First-principles data

| Compound | Symmetry | Functional | Conduction-band effective mass along the lightest axis [m0] | Largest principal electron effective mass [m0] | Electron effective mass mn* (density of states) [m0] | Conduction-band effective DOS at 300 K [cm⁻³] | Hole effective mass [m0] | Hole effective mass along the lightest direction [m0] |
|---|---|---|---|---|---|---|---|---|
| monoclinic AgHg2InSe4 | Cm, no. 8 | HSE06 + SOC | 0.054 | 0.078 | 0.054 | 3.1e+17 | 0.41 | 0.17 |
| tetradymite-type Bi2Te2Se | - | HSE06 + SOC | 0.11 | 1.5 | 0.28 | 3.8e+18 | 0.27 | 0.21 |